Calculated properties

crystal; space group; method; result
Sn3Sb6Te7Se5; P1; r2SCAN+rVV10; "unit-cell volume 639.5 Å³; number of atoms in the cell 21"
Fe6Li4O11; C2/m; r2SCAN; "conventional cell volume (Z = 2) 390.6 Å³; volume per atom 9.300 Å³"
CsRbClBr; P4/mmm; PET-OMAD-S (machine-learned potential); "cell volume 163.6 Å³; number of formula units Z 1"
BaIr4Ge6; Fmm2; r2SCAN; "conventional cell volume (Z = 4) 820.6 Å³; volume per atom 18.65 Å³"
Li2BiNbS6; R3; SevenNet-l3i5 (machine-learned potential); "conventional cell volume (hexagonal axes) 626.4 Å³; number of atoms in the cell 30; volume per atom 20.88 Å³"
Al2Ru3Ti; Cmmm; rev-vdW-DF2; "cell volume 166.3 Å³; number of formula units Z 2"
TbBa5Te3; P63/mmc; r2SCAN; "unit cell volume (18 atoms) 925.9 Å³; volume per atom 51.44 Å³"
V2ScN2Cl; P-6m2; PET-OMat-S (machine-learned potential); "volume of the conventional unit cell (Z = 1) 75.56 Å³; volume per atom 12.59 Å³"
Al2CuPt2; P3m1; r2SCAN; "unit cell volume 78.67 Å³; number of atoms in the cell 5; volume per atom 15.73 Å³"
CaZn4Se5; P3m1; HSE06; "cell volume V 505.8 Å³; number of formula units Z 2; volume per atom 25.29 Å³"
Rh3Sc2Ca; P4/mmm; PBEsol; cell volume V (6 atoms) 102.7 Å³
RuW7; C2/m; SevenNet-0 (machine-learned potential); "unit cell volume 255.9 Å³; number of formula units Z 2"
MgCdCu; P4/nmm; r2SCAN; "unit cell volume (6 atoms) 104.1 Å³; volume per atom 17.35 Å³"
Sn2Zn3Ag3; Pm; r2SCAN; "cell volume V 151.1 Å³; number of atoms in the cell 8; volume per atom 18.89 Å³"
wurtzite CdSe; P63mc; LAK; "volume of the unit cell 122.0 Å³; number of atoms in the cell 4; volume per atom 30.49 Å³"
CoF2; P42/mnm; PBE; unit cell volume (Z = 2) 72.21 Å³
Si3Ge; C2/m; HSE06; "cell volume 331.6 Å³; number of formula units Z 4"
NbYSi4; I4/mmm; MACE-MPA-0 (machine-learned potential); "unit cell volume 226.0 Å³; number of formula units Z 2"
szaibelyite (Mg2B2O6H2); -; r2SCAN; "unit cell volume (48 atoms) 405.6 Å³; volume per atom 8.450 Å³"
rock salt indium antimonide; -; PET-OMAD-S (machine-learned potential); "volume of the unit cell 219.5 Å³; number of formula units Z 4"
LaGa2H2; P-3m1; r2SCAN; volume of the unit cell (Z = 1) 72.75 Å³
Co4PaB; P6/mmm; r2SCAN; conventional cell volume (12 atoms) 143.6 Å³
BiSrNa; P-62m; PBE; "cell volume 307.9 Å³; number of formula units Z 3"
Sc4Se3S; Pm-3m; PBEsol; "conventional cell volume 152.2 Å³; number of formula units Z 1"
BiOF (bismuth oxyfluoride); R-3m; SevenNet-0 (machine-learned potential); "cell volume V (hexagonal axes) 285.0 Å³; number of formula units Z 6"
AlBiSe3; Ama2; HSE06+D3; "unit cell volume 548.8 Å³; number of formula units Z 4"
K2CaBr4; Pbam; r2SCAN+rVV10; "conventional cell volume 470.3 Å³; number of formula units Z 2; volume per atom 33.59 Å³"
LaNiBP; P4/nmm; PBEsol; conventional cell volume (Z = 2) 128.0 Å³
Ni2ZnCa2; C2/m; HISS; "unit cell volume 194.1 Å³; number of formula units Z 2"
LiIrSe2; R-3m; r2SCAN; "unit cell volume (hexagonal axes) 223.7 Å³; number of formula units Z 3"
ZnPS3; C2/m; PET-OMat-S+D3(BJ) (machine-learned potential); "unit-cell volume 389.2 Å³; number of formula units Z 4"
δ-titanium hydride; Fm-3m; MACE-MPA-0 (machine-learned potential); conventional cell volume (12 atoms) 85.09 Å³